Computed values

1. TaCrAlC (P63mc, no. 186): PBE unit cell volume 103.1 Å³, number of atoms in the cell 8
2. CaRh4P3 (P4/mmm, no. 123): SOGGA cell volume V (8 atoms) 116.4 Å³
3. ZrFeRhGa (F-43m): LDA unit cell volume 223.2 Å³, number of formula units Z 4
4. V2AuC (P63/mmc, no. 194): r2SCAN volume of the unit cell 98.88 Å³, number of formula units Z 2, volume per atom 12.36 Å³
5. InAlN2 (P3m1): r2SCAN volume of the unit cell 51.74 Å³, number of formula units Z 1
6. ZnSnSe3 (C2221, no. 20): r2SCAN+rVV10 volume of the conventional unit cell 532.4 Å³, number of formula units Z 4
7. SrCaZr2O6 (P4/mmm): LDA unit cell volume 136.5 Å³, number of atoms in the cell 10
8. AlBP2 (P3m1): r2SCAN conventional cell volume 63.83 Å³, number of atoms in the cell 4
9. Mn (P63/mmc): r2SCAN unit cell volume 41.63 Å³, number of atoms in the cell 4, volume per atom 10.41 Å³
10. Pt2Sb3 (R-3): r2SCAN cell volume V (hexagonal axes, Z = 6) 687.6 Å³, volume per atom 22.92 Å³
11. CaTaCu2As3 (C2, no. 5): r2SCAN conventional cell volume (28 atoms) 602.6 Å³
12. AgCu5Pb2 (Amm2): PBE cell volume 272.4 Å³, number of atoms in the cell 16
13. AlScO3 (Pm-3m, no. 221): vdW-DF unit cell volume (5 atoms) 49.75 Å³
14. KLu2Te4 (R-3m, no. 166): r2SCAN cell volume (hexagonal axes) 723.9 Å³, number of atoms in the cell 21
15. ScTi3 (Cmcm): r2SCAN volume of the conventional unit cell 300.8 Å³, number of formula units Z 4
16. Sc2InSe (R3m, no. 160): r2SCAN volume of the unit cell (hexagonal axes) 271.8 Å³, number of atoms in the cell 12